Simulation summary

Q: What does r2SCAN+rVV10 give for CsGe2Ta8Te8 [P422]?
A: The volume of the conventional unit cell is 525.4 Å³, the number of atoms in the cell is 19 and the volume per atom is 27.65 Å³.

Task: estimate the DFT-PBEsol result for GaAl3N2P2 [P3m1].
Answer: volume of the conventional unit cell 121.5 Å³ and number of formula units Z 1

Q: What does DFT-PBEsol give for Bi2Mg2NaCs [P4mm]?
A: The volume of the conventional unit cell is 211.2 Å³, the number of atoms in the cell is 6 and the volume per atom is 35.20 Å³.

Q: What does HSEsol give for germanium disulfide-II?
A: The volume of the conventional unit cell is 280.8 Å³, the number of atoms in the cell is 12 and the volume per atom is 23.40 Å³.

Task: estimate the DFT-r2SCAN result for Ga2Zn2ScY [P-3m1].
Answer: volume of the conventional unit cell 112.0 Å³ and number of formula units Z 1

Task: estimate the PET-MAD-S 1.6 (machine-learned potential) result for SnPtCd [F-43m].
Answer: volume of the conventional unit cell (Z = 4) 260.5 Å³

Task: estimate the BEEF-vdW result for Au3Ca4Sb [I4/mmm].
Answer: volume of the conventional unit cell 419.9 Å³ and number of atoms in the cell 16

Q: What does r2SCAN+D4 give for antimony telluride (Sb2Te3) [Cmcm]?
A: The volume of the conventional unit cell is 608.2 Å³ and the number of atoms in the cell is 20.

Task: estimate the r2SCAN+U result for YCrF7 [P21/c].
Answer: volume of the conventional unit cell 479.2 Å³, number of formula units Z 4 and volume per atom 13.31 Å³

Task: estimate the rVV10 result for Sb3AsO4F4 [P1].
Answer: volume of the conventional unit cell (12 atoms) 201.4 Å³ and volume per atom 16.79 Å³

Q: What does r2SCAN+U give for CrSi2O5 [Pmma]?
A: The volume of the conventional unit cell is 225.1 Å³ and the number of atoms in the cell is 16.

Task: estimate the DFT-PBEsol result for calcium hexafluorotitanate (CaTiF6) [Fm-3m].
Answer: volume of the conventional unit cell (32 atoms) 556.2 Å³

Task: estimate the PET-OMAD-S (machine-learned potential) result for In2SeS [R3m].
Answer: volume of the conventional unit cell (hexagonal axes) 290.1 Å³ and number of formula units Z 3

Q: What does DFT-r2SCAN give for Ni15Fe4Ta [P4/mmm]?
A: The volume of the conventional unit cell is 222.0 Å³ and the number of atoms in the cell is 20.

Task: estimate the DFT-r2SCAN result for Mg4CsSb3 [P4/mmm].
Answer: volume of the conventional unit cell 258.8 Å³, number of formula units Z 1 and volume per atom 32.35 Å³

Task: estimate the optB88-vdW result for PbAgCsF6 [P312] (remark: doubtful: it relaxed to a cell whose proportions differ from the given one's by over 8%).
Answer: volume of the conventional unit cell 197.5 Å³, number of formula units Z 1 and volume per atom 21.94 Å³